Computed values

Mg2CdZn2S5 (space group I-4m2, No. 119) (at T = 300 K) was studied in DFT (r2SCAN), where its frequency below which phonons contribute 50% of κL in 100 nm grains equals 73 cm-1 and its frequency below which phonons contribute 90% of κL in 100 nm grains equals 156 cm-1.

ScMoRh6 (space group P4/mmm, No. 123) was studied in DFT (r2SCAN), where its Vzz(Sc) equals 0.24 ×10²¹ V/m², its EFG asymmetry (Sc) equals 0.00, its magnitude of the Sc quadrupole coupling constant equals 1.27 MHz, its frequency of the uppermost Sc NQR line equals 0.273 MHz, its Vzz(Mo) equals 0.14 ×10²¹ V/m² and its EFG asymmetry (Mo) equals 0.00.

Conduction electrons in AgInTeSe (space group I2_12_12_1, No. 24) was studied in r2SCAN+SOC (remark: The undoped crystal's own electrons and holes change the coefficient by 10 μV/K or more up to 10¹⁸ per cm³ at 900 K, and the second set's often at heavier doping and lower temperature too. Those values hang on the gap, and on giving electrons and holes the same relaxation time. r2SCAN usually makes a gap too narrow. HSE06 gives these bands a gap of 0.81 eV), where its 900 K Seebeck coefficient when doped to 1e+18 carriers per cubic centimeter equals -194 μV K⁻¹ and its 900 K Seebeck coefficient when doped to 1e+19 carriers per cubic centimeter equals -148 μV K⁻¹.

As measured, CaF2 (Fm-3m) has a bulk modulus of 88 GPa (cubic, polycrystal, 293 K). fluorite CaF2 was studied in DFT (r2SCAN), where its pressure derivative of the band gap equals 67.1 meV/GPa, its calculated band gap volume deformation potential equals -6.01 eV, its calculated dE_g^dir/d ln V equals -6.19 eV and its K equals 89.6 GPa.

PdSb2 on 4H-SiC(0001) was studied in r2SCAN with HSE06 band edges (remark: this method failed its lab check), where its φBn equals 1.57 eV and its φBp equals 1.57 eV.

4H-BaRuO3 (space group P6_3/mmc, No. 194) was studied in DFT (r2SCAN), where its average ruthenium spin moment with its induced spin polarisation included equals 1.65 μ_B.

Within DFT (r2SCAN), ZrTaAu (space group P4/nmm, No. 129) (remark: metallic, and in good metals electrons carry most of the heat) is found to have a B/G ratio of 2.64, a longitudinal sound velocity of 4.19 km s⁻¹, a S-wave velocity VS of 2.10 km s⁻¹, an average sound speed v_avg of 2.36 km s⁻¹, a Debye temperature (ΘD) of 262 K and a glass limit of κ_lat of 0.65 W/(m·K).

ZrNi2Si2 (space group I4/mmm) was studied in DFT (r2SCAN), where its density of states within about 0.4 eV of the Fermi energy equals 0.567 states/eV per atom.